Simulation summary

r2SCAN+U predicts that VNiO4 [Imma, No. 74] has an energy above the ground-state hull of 128 meV per atom and a calculated density of 4.86 g/cm3. r2SCAN+U gives Bi2CuO7S [C2/c, No. 15] an energy above the ground-state hull of 0.0 meV per atom, a calculated density of 6.90 g/cm3 and a formation energy per atom including spin-orbit coupling of -1.359 eV atom⁻¹. r2SCAN+rVV10 gives Sn2PbBaTe4 [P2/m, No. 10] an energy above the ground-state hull of 51 meV per atom, an atomisation energy per atom of 3.53 eV atom⁻¹, a calculated density of 6.42 g/cm3 and a formation energy per atom including spin-orbit coupling of -0.712 eV atom⁻¹. r2SCAN+U gives CaCo(SO4)2 [C2/m] an energy above the ground-state hull of 17 meV per atom and a calculated density of 3.26 g/cm3. r2SCAN+U predicts that Ni3Sr4O9 [P321, No. 150] has an energy above the ground-state hull of 0.0 meV per atom and a calculated density of 5.55 g/cm3. r2SCAN+rVV10 gives C17H15FO3S [P-1, No. 2] an energy above the ground-state hull of 217 meV per atom, an atomisation energy per atom of 5.04 eV atom⁻¹ and a calculated density of 1.49 g/cm3. r²SCAN gives CdBF5 [C2/c, No. 15] an energy above the ground-state hull of 47 meV per atom, an atomisation energy per atom of 4.47 eV atom⁻¹ and a calculated density of 3.63 g/cm3. r²SCAN gives IrMgLiO4 [Imma, No. 74] an energy above the ground-state hull of 22 meV per atom, an atomisation energy per atom of 4.86 eV atom⁻¹, a calculated density of 6.22 g/cm3 and a formation energy per atom including spin-orbit coupling of -1.760 eV atom⁻¹. r²SCAN predicts that VAlLa3S7 [P6_3, No. 173] has an energy above the ground-state hull of 0.0 meV per atom, an atomisation energy per atom of 5.51 eV atom⁻¹ and a calculated density of 4.33 g/cm3. r²SCAN gives ZnDyPO [R-3m, No. 166] (remark: 4f levels left out) an energy above the ground-state hull of 0.0 meV per atom and a calculated density of 6.98 g/cm3. r2SCAN+rVV10 gives HgSiSe3 [P-1, No. 2] an energy above the ground-state hull of 31 meV per atom, an atomisation energy per atom of 3.11 eV atom⁻¹, a calculated density of 5.76 g/cm3 and a formation energy per atom including spin-orbit coupling of -0.380 eV atom⁻¹. r²SCAN predicts that AgMnPuO6 [P-31c] has an energy above the ground-state hull of 96 meV per atom, an atomisation energy per atom of 4.74 eV atom⁻¹, a calculated density of 7.28 g/cm3 and a formation energy per atom including spin-orbit coupling of -1.876 eV atom⁻¹.